IrPdGeSi [#31] by PBEsol => unit-cell volume (8 atoms) 119.3 Å³
ScPtZn$_2$ [#225] by r²SCAN => cell volume V (16 atoms) 243.8 Å³
La2NiZn [R3m] by PBEsol => unit cell volume (hexagonal axes, 12 atoms) 282.1 Å³
CsAsF$_6$ [#148] by r²SCAN => volume of the conventional unit cell (hexagonal axes, 24 atoms) 399.7 Å³
C₁₄H₁₁AgN₆O₃ [No. 2] by r²SCAN+rVV10 => volume of the conventional unit cell (70 atoms) 678.3 Å³, volume per atom 9.690 Å³
Ta2TiCr3P3 [Amm2] by PBEsol => conventional cell volume (18 atoms) 229.9 Å³, volume per atom 12.77 Å³
MnCo$_3$Al$_2$ [#123] by PBEsol => unit cell volume (6 atoms) 67.28 Å³
phenacite-type Li$_2$WO$_4$ by MACE-MPA-0 (machine-learned potential) => unit cell volume (hexagonal axes, 126 atoms) 1837 Å³
Sn$_3$Ge$_8$Pb [#156] by MACE-MPA-0 (machine-learned potential) => unit cell volume (Z = 1) 331.2 Å³, volume per atom 27.60 Å³
W$_4$Co$_4$B$_2$AsP [#6] by PBEsol => volume of the unit cell 135.5 Å³, number of atoms in the cell 12
PbVI4 [C2/m] by r²SCAN+U+rVV10 => cell volume V 454.9 Å³, number of atoms in the cell 12
AgCu$_2$Al [#119] by PBEsol => unit cell volume (Z = 2) 107.3 Å³
Co3NiSi8 [C2/m] by PBE => unit cell volume (24 atoms) 309.4 Å³
Li3AuCl4 [R3m] by r²SCAN => unit-cell volume (hexagonal axes, Z = 3) 515.9 Å³
GeSi$_9$ [#82] by MS1 => conventional cell volume 408.7 Å³, number of formula units Z 2
Na2Te [P63/mmc] by r²SCAN => volume of the unit cell 166.5 Å³, number of atoms in the cell 6
Sr2EuRuO6 [P21/c] by r²SCAN => volume of the conventional unit cell 280.0 Å³, number of formula units Z 2, volume per atom 14.00 Å³
SrGaSbO5 [C2/c] by r²SCAN => unit-cell volume 429.4 Å³, number of atoms in the cell 32, volume per atom 13.42 Å³
K$_2$TeCl$_6$ [#225] by r²SCAN => volume of the unit cell 1043 Å³, number of formula units Z 4, volume per atom 28.98 Å³
Na$_6$Hf$_6$Ta$_{15}$N$_{28}$ [#147] by r²SCAN => unit-cell volume 641.3 Å³, number of atoms in the cell 55, volume per atom 11.66 Å³
pyrite-type SnN$_2$ by SCAN => unit cell volume (12 atoms) 131.6 Å³
BaSrRu$_2$O$_6$ [#44] by MACE-MPA-0 (machine-learned potential) => conventional cell volume 260.2 Å³, number of atoms in the cell 20
Ag$_2$Ni [#164] by PET-OMat-S (machine-learned potential) => unit cell volume (3 atoms) 46.17 Å³, volume per atom 15.39 Å³
YTaFe$_2$Ru$_2$Sn$_2$ [#115] by r²SCAN => unit cell volume (Z = 1) 133.9 Å³